Computed values

Crystal & Space group & Case & Method & Result \\
\hline
($\bar{1}$12)-oriented triclinic bismuth nickelate surface & - & outermost layer half a plane of O, subsurface half a plane of O, 2 O and O & r²SCAN+U & Δz of surface O (positive away from the slab center) -0.24 Å \\
Sn5Te6 & C2/m & (001) surface, ending in half a plane of Sn over 3 Te & r²SCAN+rVV10 & Δz of surface Sn (positive away from the slab center) -0.23 Å \\
Na2Cu(SO4)2·2H2O & P21/c & (010) surface, ending in H over O & DFT-r2SCAN & Δz of surface H (positive away from the slab center) -0.02 Å \\
(001)-oriented monoclinic yttrium oxyhydroxide surface & - & outermost layer O, subsurface H & DFT-r2SCAN & Δz of surface O (positive away from the slab center) 0.01 Å \\
(101)-oriented NaGdO$_{2}$ surface & I4$_{1}$/amd, no. 141 & outermost layer Na, subsurface O & DFT-r2SCAN & Δz of surface Na (positive away from the slab center) -0.04 Å \\
(100)-oriented Ba$_{2}$BiZrO$_{6}$ surface & P$\bar{1}$, no. 2 & outermost layer half a plane of Bi, subsurface O & DFT-r2SCAN & Δz of surface Bi (positive away from the slab center) -0.23 Å \\
(100)-oriented BaBi$_{2}$ surface & P2$_{1}$/m, no. 11 & outermost layer Ba, subsurface Bi & r²SCAN+rVV10 & Δz of surface Ba (positive away from the slab center) -0.32 Å \\
(110)-oriented Nb$_{21}$S$_{8}$ surface & I4/m, no. 87 & outermost layer half a plane of Nb, subsurface Nb and S & DFT-r2SCAN & Δz of surface Nb (positive away from the slab center) -0.13 Å \\
(110)-oriented ZrGe$_{2}$O$_{6}$ surface & C2/c, no. 15 & outermost layer O, subsurface O and Zr & DFT-r2SCAN & Δz of surface O (positive away from the slab center) 0.14 Å \\
(0001)-oriented BaRhIrO$_{6}$ surface & P312, no. 149 & outermost layer half a plane of Ba, subsurface 3 O & DFT-r2SCAN & Δz of surface Ba (positive away from the slab center) -0.48 Å \\
CaRu2GeC & Cmcm & (001) surface, ending in half a plane of CaGe over Ru & DFT-r2SCAN & Δz of surface Ca (positive away from the slab center) -0.20 Å; Δz of surface Ge (positive away from the slab center) -0.43 Å \\
(112)-oriented SrBiSe$_{2}$F surface & P4/nmm, no. 129 & outermost layer Se (out of SrSe), subsurface Bi, half a plane of F, Se, Sr (out of SrSe) and SrSe & r²SCAN+rVV10 & Δz of surface Se (positive away from the slab center) -0.17 Å \\